crystal & space group & system & theory & remark & result & observed \\
\hline
monoclinic Y6GeSe2S3 & C2/m & - & r2SCAN meta-GGA & - & shear modulus of elasticity 53.1 GPa; E 132 GPa; Poisson ratio 0.24; mass density 5.22 g/cm3; bulk modulus 86.1 GPa; universal anisotropic index 0.99 & - \\
rhombohedral GaAg & R-3m & - & r2SCAN meta-GGA & - & L* (CIELAB colour) 91; a* value 1; CIE 1976 b* coordinate 1; CIELAB chroma 1 & - \\
monoclinic NbGd2KO6 & C2/m & - & r2SCAN meta-GGA & - & electron density-of-states effective mass 6.7 m_0; conduction-band effective DOS at room temperature 4.4e+20 cm⁻³; energy separation to the next conduction band of the same spin 0.03 eV; valence-band hole effective mass 2.8 m_0; hole DOS mass m_dh 3.9 m_0; effective DOS N_v (T = 300 K) 1.9e+20 cm⁻³ & - \\
monoclinic Cr3AgO8 & C2/m & - & r²SCAN+U & - & separation of the two highest valence bands in the VBM spin channel 0.03 eV & - \\
rhombohedral Sn4AuCo2 & R-3m & (10-11) slab, film thickness 10.7 Å & r2SCAN meta-GGA & - & average nearest-neighbor distance 2.589 angstrom; vertical distance between the film's topmost and bottommost nuclei 9.366 angstrom; closest atom–atom distance 2.527 angstrom & - \\
monoclinic AlGa3Ir2Ca2 & Cm & - & r2SCAN meta-GGA & - & absorption cross section per unit volume of a small sphere in water from 400 to 700 nm 23 μm²/μm³; absorption cross section per unit volume of a small sphere in water from 700 to 1350 nm 5.9 μm²/μm³ & - \\
rhombohedral Ga2NaCsH8 & R-3 & - & r2SCAN meta-GGA & - & average frequency weighted by the Cs partial VDOS 51 cm⁻¹; average frequency weighted by the Na partial VDOS 123 cm⁻¹; average frequency weighted by the Ga partial VDOS 117 cm⁻¹; average frequency weighted by the H partial VDOS 1004 cm⁻¹ & - \\
monoclinic CrFe3Li3O8 & C2/m & - & r²SCAN+U & - & electron density-of-states effective mass 4.3 m_0; conduction-band effective DOS at room temperature 2.2e+20 cm⁻³; energy separation to the next conduction band of the same spin 1.21 eV; E_CBM(opposite spin) − E_CBM 1.22 eV; valence-band hole effective mass 1.7 m_0; hole DOS mass m_dh 2.3 m_0 & - \\
monoclinic Pt2GeBi3 & Pm & - & r²SCAN+rVV10 & - & volume per atom 24.2 Å3/atom & - \\
PtSn & P63/mmc & on the lattice of TiSn & WC & - & density of states within about 0.2 eV of the Fermi energy 0.414 states/eV per atom; average electron speed at the Fermi level 8.761 10⁵ m/s & - \\
Fe4Rh5Au & P4/mmm & - & r2SCAN meta-GGA & - & imaginary part of the interband dielectric function at 0.5 eV 23; imaginary part of the interband dielectric function at 0.75 eV 21; imaginary part of the interband dielectric function at 1 eV 29; imaginary part of the interband dielectric function at 1.25 eV 37; imaginary part of the interband dielectric function at 1.5 eV 34; imaginary part of the interband dielectric function at 2 eV 30 & - \\
Cu2SiTe3 & Fdd2 & - & r²SCAN+rVV10 & - & Cu 3d electron count per atom (filled states) 9.8; mean energy of the filled copper 3d states measured from the valence band edge -2.75 eV; Si 3p electron count per atom (filled states) 2.5; Te 5s electron count per atom (filled states) 1.8; mean energy of the filled tellurium 5s states measured from the valence band edge -12.21 eV; Te 5p electron count per atom (filled states) 4.4 & - \\
rhombohedral ZrS2 & R-3m & - & r²SCAN+rVV10 & - & vibrational free energy at 50 K 40 meV per atom; vibrational free energy at 100 K 37 meV per atom; vibrational free energy at 200 K 22 meV per atom; vibrational free energy at 298 K -3 meV per atom; vibrational free energy at 600 K -120 meV per atom; vibrational free energy at 1000 K -335 meV per atom & - \\
orthorhombic GaMg2SbN4 & Pmn21 & (120) slab & r2SCAN meta-GGA & - & surface energy γ 1.47 J/m2 & - \\
tetragonal Pd2CaP4 & I4/mmm & - & DFT (PBEsol) & - & lowest ω_opt(Γ) (< 0 if imaginary) 63.47 cm⁻¹ & - \\
rhombohedral perovskite CsGeCl3 & - & - & r²SCAN+rVV10 & - & maximum phonon frequency 304 cm⁻¹; highest Γ-point LO phonon wavenumber 293 cm⁻¹; phonon band center 113 cm⁻¹; Debye temperature from the mean lattice vibrational frequency 217 K; largest gap in the vibrational density of states (VDOS) 24 cm⁻¹; zero-point energy 21.0 meV per atom & - \\
monoclinic In3Ca2Si2 & C2/m & - & r2SCAN meta-GGA & - & spectral width of the hyperbolic regime 0.00 eV; average interband ε₂ between 800 and 2500 nm 39 & - \\
tetragonal CuMgAs & P4/nmm & gap: own, wavelength: 193, period: 100, width: 30, height: 150 & r²SCAN, with independent particles & - & refractive index n of the film at 193 nm 1.42; film k at 193 nm 2.55 & - \\
GeO2 & - & Ag(i) diffusion, α-quartz, q=+1 & r2SCAN meta-GGA & this method missed its lab check & barrier height for migration in the [0 0 1] direction 0.18 eV & - \\
orthorhombic ZnCa3O4 & Pmn21 & - & r2SCAN meta-GGA & - & volume per atom 15.1 Å3/atom & - \\
Hf5CrRu4 & Pmma & - & r2SCAN meta-GGA & - & PDOS(E_F) of hafnium 5d orbitals per eV per atom of Hf 0.19; PDOS(E_F) of chromium 3d orbitals per eV per atom of Cr 0.64; PDOS(E_F) of ruthenium 4d orbitals per eV per atom of Ru 0.14 & - \\
monoclinic Mo4ThCs4O16 & P2/c & - & r²SCAN shifted to the HSE06 gap & - & long-wavelength refractive index 1.87; ε_inf 3.49; n(589 nm) 1.91; Δn (long-wavelength limit) 0.009; birefringence Δn at 589 nm 0.010; Abbe's number 32 & - \\
ZrOS & P213 & S on O's site, in the growth that favours it most & r²SCAN with HSE06 band edges & further charges may be stable & defect formation energy at the valence band maximum (q = +1) 0.74 eV; defect formation energy at the valence band maximum (q = 0) 1.59 eV; defect formation energy at the valence band maximum (q = -1) 5.18 eV & - \\
PbTe & P63/mmc & - & HSE06 hybrid DFT & - & calculated energy gap 1.52 eV & PbTe (Fm-3m): band gap = 0.3 eV (298 K) \\